Computed values

Crystal; Symmetry; Method; Result
ordered GeS0.25Se0.5Te0.25; Cmmm; PBEsol; "unit-cell volume 349.6 Å³; number of atoms in the cell 16"
HfNb3N4; Imm2; PBEsol; unit-cell volume (Z = 2) 170.1 Å³
In2PbFeCl6; R-3; MACE-MPA-0 (machine-learned potential); "unit-cell volume (hexagonal axes) 882.4 Å³; number of formula units Z 3"
W3Mo5N8; P-3m1; PBEsol; "unit-cell volume 158.0 Å³; number of formula units Z 1; volume per atom 9.877 Å³"
Cd2Co3Ni3C2; P-4m2; PBEsol; "unit-cell volume 109.2 Å³; number of formula units Z 1"
Ti3VSi2N2; P-3m1; PBEsol; "unit-cell volume (Z = 2) 187.9 Å³; volume per atom 11.74 Å³"
RhCu5Al6; Cmmm; PBEsol; "unit-cell volume 309.9 Å³; number of formula units Z 2"
TaNb3; P4/mmm; PBEsol; "unit-cell volume 70.21 Å³; number of formula units Z 1"